DFT results

At the MACE-MPA-0 (machine-learned potential) level, zinc-blende HgS shows a unit cell volume of 217.1 Å³ and a number of atoms in the cell of 8.

According to PBE+D3(BJ), orthorhombic Ga<sub>2</sub>AlAs<sub>3</sub> [Imm2] has a unit cell volume of 276.9 Å³ and a number of atoms in the cell of 12.

At the MACE-MPA-0 (machine-learned potential) level, orthorhombic La<sub>3</sub>Y<sub>3</sub>In<sub>3</sub>Mg<sub>2</sub>Al [Imm2] shows a unit cell volume of 681.5 Å³ and a number of formula units Z of 2.

According to PBE, orthorhombic Ca<sub>2</sub>LaPt [Pnma] has a unit cell volume (Z = 4) of 506.2 Å³.

At the r2SCAN level, orthorhombic TlOCl [Pmmn] shows a unit cell volume (6 atoms) of 132.0 Å³.

According to r2SCAN, monoclinic Li<sub>3</sub>TiCl<sub>6</sub> [P2/m] has a unit cell volume of 403.4 Å³ and a number of formula units Z of 2.

At the PET-OMat-S (machine-learned potential) level, hexagonal LiBeN [P6<sub>3</sub>/mmc] shows a unit cell volume (6 atoms) of 47.10 Å³.

At the r²SCAN+rVV10 level, CeTi2O6 [P-31m] shows a unit cell volume (9 atoms) of 108.2 Å³.

According to MACE-MPA-0 (machine-learned potential), trigonal InGa<sub>4</sub>AlN<sub>6</sub> [P3m1] has a unit cell volume of 146.0 Å³ and a number of atoms in the cell of 12.

According to revPBE, PbPdF4 [I4/mcm] has a unit cell volume of 408.7 Å³ and a number of formula units Z of 4.

At the HSE06 level, monoclinic Cu<sub>2</sub>HgGeTeS<sub>3</sub> [Cm] shows a unit cell volume (Z = 2) of 354.9 Å³.

According to PBEsol, Sr2GeSiN4 [I-4] has a unit cell volume of 217.0 Å³ and a number of formula units Z of 2.

According to r2SCAN, hexagonal TiNi<sub>3</sub>Si<sub>2</sub> [P6/mmm] has a unit cell volume of 73.68 Å³ and a number of atoms in the cell of 6.

According to SOGGA, tetragonal TiIrRhGa [I-4m2] has a unit cell volume of 111.0 Å³ and a number of atoms in the cell of 8.

According to PBEsol, CsRbAu2O4 [Amm2] has a unit cell volume of 367.9 Å³, a number of formula units Z of 2 and a volume per atom of 23.00 Å³.

At the PBEsol level, orthorhombic Y<sub>2</sub>PdPtAu<sub>2</sub>Ag<sub>2</sub> [C222] shows a unit cell volume (Z = 2) of 290.2 Å³.

According to mBEEF, orthorhombic Mg<sub>2</sub>ZnSTe<sub>2</sub> [Imm2] has a unit cell volume of 339.9 Å³ and a number of atoms in the cell of 12.

According to r2SCAN, rhombohedral Ba<sub>2</sub>InGa<sub>3</sub>O<sub>8</sub> [R-3m] has a unit cell volume (hexagonal axes) of 589.5 Å³, a number of atoms in the cell of 42 and a volume per atom of 14.04 Å³.

At the PBE+D3(BJ) level, monoclinic KNbCl<sub>6</sub> [P2<sub>1</sub>] shows a unit cell volume of 464.1 Å³ and a number of formula units Z of 2.

According to PBEsol, monoclinic Fr<sub>4</sub>K<sub>2</sub>I<sub>5</sub>Br [C2/m] has a unit cell volume of 1240 Å³ and a number of formula units Z of 2.

At the PBE level, tetragonal MgTi<sub>10</sub>H<sub>8</sub> [I4/mmm] shows a unit cell volume of 408.9 Å³ and a number of formula units Z of 2.

According to r²SCAN+D3(BJ)-ATM, trigonal Zr<sub>4</sub>Si<sub>2</sub>CN [P-3m1] has a unit cell volume of 125.7 Å³ and a number of atoms in the cell of 8.

According to r2SCAN, TaTiSi2 [Amm2] has a unit cell volume (Z = 2) of 119.0 Å³.

At the r²SCAN-L level, orthorhombic SiS<sub>2</sub> [Ibam] shows a unit cell volume (Z = 4) of 311.2 Å³ and a volume per atom of 25.93 Å³.

At the rVV10 level, monoclinic CaIn<sub>2</sub>Cl<sub>4</sub> [C2/m] shows a unit cell volume (14 atoms) of 408.2 Å³.

At the LDA level, orthorhombic MgNi<sub>2</sub>P<sub>2</sub> [Fmmm] shows a unit cell volume of 255.2 Å³ and a number of atoms in the cell of 20.

According to MACE-MPA-0 (machine-learned potential), monoclinic Ti<sub>2</sub>NbVO<sub>8</sub> [P2/m] has a unit cell volume of 135.5 Å³ and a number of formula units Z of 1.

According to r²SCAN+D3(BJ), hexagonal LuHAt<sub>2</sub> [P6<sub>3</sub>/mmc] has a unit cell volume (8 atoms) of 218.8 Å³ and a volume per atom of 27.34 Å³.

At the HSE06 level, rhombohedral FrKCl<sub>2</sub> [R-3m] shows a unit cell volume (hexagonal axes, Z = 3) of 464.6 Å³.

At the r²SCAN+U level, MnCrO4 [P1] shows a unit cell volume of 172.3 Å³, a number of atoms in the cell of 18 and a volume per atom of 9.570 Å³.

According to r2SCAN, cubic LiAg<sub>2</sub>Si [Fm-3m] has a unit cell volume (Z = 4) of 242.3 Å³.

At the r²SCAN+rVV10 level, rock-salt ZrN [Fm-3m] shows a unit cell volume (Z = 4) of 96.10 Å³.